Computed values

1. LaTiO2N (I212121): r²SCAN shifted to the HSE06 gap theoretical offset of the absorption onset above the band gap 0.03 eV, direct absorption onset at α = 10 μm⁻¹ 2.94 eV, direct absorption coefficient at 589 nm 0.00 per μm, ideal solar cell efficiency for a 0.5 μm thick absorber with direct absorption only 15.9 %
2. Pu₃ScRb₂O₁₂ (C2): r²SCAN shifted to the HSE06 gap theoretical offset of the absorption onset above the band gap 0.05 eV, direct absorption onset at α = 10 μm⁻¹ 2.48 eV, direct absorption coefficient at 589 nm 0.00 per μm, ideal solar cell efficiency for a 0.5 μm thick absorber with direct absorption only 14.5 %
3. proustite (silver thioarsenite): r²SCAN shifted to the HSE06 gap theoretical offset of the absorption onset above the band gap 0.67 eV, direct absorption onset at α = 10 μm⁻¹ 3.02 eV, direct absorption coefficient at 589 nm 0.00 per μm, ideal solar cell efficiency for a 0.5 μm thick absorber with direct absorption only 7.4 %
4. scheelite-type terbium chromate(V): r²SCAN+U shifted to the HSE06 gap (remark: 4f levels left out) theoretical offset of the absorption onset above the band gap 0.45 eV, direct absorption onset at α = 10 μm⁻¹ 2.67 eV, direct absorption coefficient at 589 nm 0.00 per μm, ideal solar cell efficiency for a 0.5 μm thick absorber with direct absorption only 6.2 %